Calculated properties

| crystal | space group | system | measured | functional | remark | result |
|---|---|---|---|---|---|---|
| silver cadmium aluminum telluride (AgCdAlTe<sub>3</sub>) | C222<sub>1</sub> | - | - | r²SCAN+rVV10 | - | density 5.52 g/cm³; energy above competing phases 4 meV/atom; cohesive energy 3.06 eV/atom |
| strontium magnesium silicide (SrMgSi) | Pnma | for T = 600 K | - | r2SCAN | - | lattice thermal conductivity 1.8 W/(m K); isotopically pure lattice thermal conductivity 1.8 W/(m K); lattice thermal conductivity in 100 nm grains 1.4 W/(m K); lattice thermal diffusivity 1.1 mm²/s; isochoric heat capacity 1.60 MJ/(m³ K); heat capacity weighted anharmonic linewidth percent of frequency 3.5 |
| monoclinic Cs2Hg2UCl6 | C2/m, no. 12 | - | - | r²SCAN+rVV10 shifted to the HSE06 gap | - | refractive index at long wavelengths 1.80; electronic permittivity 3.23; refractive index at 589 nm 1.83; birefringence at long wavelengths 0.039; birefringence at 589 nm 0.046; Abbe number 29 |
| gallium tantalum nitride (GaTa<sub>3</sub>N<sub>6</sub>) | Ia-3 | - | - | r2SCAN | - | density 10.18 g/cm³; cohesive energy 6.56 eV/atom |
| orthorhombic Tl3US4 | Cmmm, no. 65 | - | - | r²SCAN+rVV10 | - | electrons per atom (filled shells, Tl 6s) 1.9; band centre from the valence band top (filled shells, Tl 6s) -4.56 eV; electrons per atom (filled shells, Tl 6p) 0.9; electrons per atom (filled shells, U 6d) 2.6; electrons per atom (filled shells, U 5f) 2.8; band centre from the valence band top (filled shells, U 5f) -1.27 eV |
| cubic scandium monoselenide (100)/orthorhombic distrontium germanide (100) | - | - | - | r²SCAN+rVV10 | - | shortest distance across 3.00 Å; interface dipole 0.78 eV |
| lanthanum gold silicide (La<sub>3</sub>AuSi<sub>3</sub>) | Imm2 | - | - | r2SCAN | - | resistivity times mean free path along worst axis 345 ×10⁻¹⁶ Ω m² |
| Au<sub>3</sub>InGa<sub>7</sub> intermetallic | R-3c | - | - | r2SCAN | - | electrons per atom (filled shells, Au 5d) 9.5; band centre from the Fermi level (filled shells, Au 5d) -5.46 eV; electrons per atom (filled shells, In 5s) 1.5; band centre from the Fermi level (filled shells, In 5s) -3.60 eV; electrons per atom (filled shells, In 5p) 1.4; band centre from the Fermi level (filled shells, In 5p) -4.22 eV |
| terbium rhodium bromide (Tb<sub>6</sub>RhBr<sub>10</sub>) | P-1 | - | - | r²SCAN+rVV10 | - | mean electron mass 6.00 m_e |
| copper iron tin sulfide (Cu<sub>2</sub>FeSnS<sub>4</sub>) | I-42m | (101)-oriented surface, terminated by half a layer of Sn over S, from the bulk band edges | - | r2SCAN | - | surface electron affinity 4.84 eV |
| MoCrCoIr intermetallic | Pmmm | - | - | r²SCAN with spin–orbit coupling | - | orbital moments (spins along c, Cr) 0.025 μB; orbital moments (spins along c, Co) 0.069 μB |
| BaAg<sub>2</sub>AuZn intermetallic | Imm2 | - | - | r2SCAN | - | shear modulus 8.9 GPa; Young's modulus 25.4 GPa; Poisson ratio 0.42; density 8.51 g/cm³; hydrostatic bulk modulus 54.7 GPa; universal anisotropy index 1.4 |
| cobalt palladium phosphide (CoPdP) | P4/nmm | - | - | r2SCAN | - | resistivity rise at 300 K 0.37 % per K; resistivity at 77 K 3.8 μΩ cm; resistivity of 8nm wire along best of three axes at 300 K 63 μΩ cm; current weighted mean free path at 300 K 17 nm; Drude lifetime at 300 K 32 fs; electronic thermal conductivity by Wiedemann Franz at 300 K 30 W/(m K) |
| CoPt | R-3m | - | - | r2SCAN | - | nearest neighbours (Co–Co) 2.43 Å; nearest neighbours (Co–Pt) 2.63 Å |
| 2H-WSe<sub>2</sub> | - | tungsten-site tantalum next to the tungsten vacancy (Ta<sub>W</sub>–V<sub>W</sub>) | - | r2SCAN | Ta_W–v_W(-3) may not be converged | transition level above valence band (-2/-3) 1.06 eV |
| sodium copper indium selenide (NaCuIn<sub>2</sub>Se<sub>4</sub>) | I-4 | - | - | r²SCAN+rVV10 | - | electrons per atom (filled shells, Cu 3d) 9.8; band centre from the valence band top (filled shells, Cu 3d) -1.30 eV; electrons per atom (filled shells, In 5s) 1.0; band centre from the valence band top (filled shells, In 5s) -6.33 eV; electrons per atom (filled shells, In 5p) 1.6; electrons per atom (filled shells, Se 4p) 4.7 |
| pyrite-type platinum diarsenide (100)/tetragonal bismuth oxybromide (001) | - | - | - | r²SCAN+rVV10 | - | work of separation 0.258 J/m²; shortest distance across 3.24 Å; interface dipole 0.166 eV |
| Ba2NpSe2S2 | I4/mmm | - | - | r²SCAN+rVV10 | - | energy of formation -2.16 eV/atom |
| rhodium germanide (RhGe<sub>4</sub>) | P3<sub>1</sub>21 | - | - | PBEsol+DMFT | - | largest lasting moment of a d shell in the paramagnet 0.041 μB; largest instantaneous moment of a d shell 1.191 μB; mass enhancement of the quasiparticles 1.014 |
| ZrFe<sub>3</sub>Co<sub>3</sub>Ga<sub>6</sub> intermetallic | P-1 | - | - | r²SCAN+DMFT at 600 K with a fixed double counting, paramagnetic | - | paramagnet's gap by DMFT 0.0 eV; largest instantaneous local moment along one axis by DMFT 2.25 μB; paramagnet's largest lasting local moment along one axis by DMFT 1.70 μB |
| monoclinic Ca2MnWO6 | P2_1/c, no. 14 | - | - | r²SCAN+U with independent particles and r²SCAN+U's gap, at long wavelengths | - | long-wave birefringence by independent particles 0.031; long-wave refractive index by independent particles 2.24 |
| monoclinic aluminium chloride | C2/m | - | formation enthalpy -704.2 kJ/mol (298.15 K) | SCAN | - | energy of formation -1.81 eV/atom |
| thallium neodymium molybdenum oxide (TlNdMo<sub>2</sub>O<sub>8</sub>) | P4/nnc | - | - | r2SCAN | - | field gradient Vzz (Tl) 7.22 ×10²¹ V/m²; field gradient's asymmetry (Tl) 0.00; field gradient Vzz (Mo) -5.50 ×10²¹ V/m²; field gradient's asymmetry (Mo) 0.00; quadrupole coupling size (Mo) 2.93 MHz; highest NQR line (Mo) 0.878 MHz |
| ordered Cd<sub>0.25</sub>Hg<sub>0.75</sub>S | Amm2 | - | - | Stillinger-Weber (force field) | - | energy of mixing from HgS and CdS in the P42/mnm structure -0.605 meV/atom |
| Nb<sub>2</sub>BN | Cmcm | (001)-oriented surface, terminated by Nb<sub>2</sub>BN over Nb<sub>2</sub>BN | - | r2SCAN | - | work function 3.75 eV |
| glassy Si<sub>0.64</sub>Ba<sub>0.36</sub>O<sub>0.67</sub>N<sub>0.65</sub> | - | - | - | r²SCAN with HSE06's shift | a learned potential made the glass | theoretical Tauc gap 4.412 eV; refractive index at 633 nm 1.843 |
| Sc3CoPt2 | Cmmm | - | - | r2SCAN | - | volume 17.1 Å³/atom |
| ordered Sr<sub>2</sub>AsCl<sub>0.5</sub>Br<sub>0.5</sub> | P-1 | P = 6 GPa | - | HSE06 | - | theoretical band gap 0.81 eV |
| NaMg4Os2H13 | P63/mmc | - | - | r2SCAN | - | mean Bader charge (Na) 0.85 e; mean Bader charge (Mg) 1.70 e; mean Bader charge (Os) -0.44 e; mean Bader charge (H) -0.52 e |
| CuN<sub>2</sub>H<sub>6</sub>Br | C2/c | - | - | r²SCAN with spin–orbit coupling | - | valence spin splitting 0.00 meV; valence spin splitting coefficient α 0.00 eV Å; conduction spin splitting 0.00 meV; conduction spin splitting coefficient α 0.00 eV Å |
| Na6H5Cl | C2/m | - | - | r2SCAN | - | r2SCAN gap without the coupling 4.67 eV |
| sodium platinum sulfide (Na<sub>2</sub>PtS<sub>2</sub>) | Cmc2<sub>1</sub> | - | - | HSE06 | - | theoretical least direct gap 2.80 eV; theoretical band gap with spin-orbit coupling 2.26 eV; theoretical least direct gap with spin-orbit coupling 2.71 eV |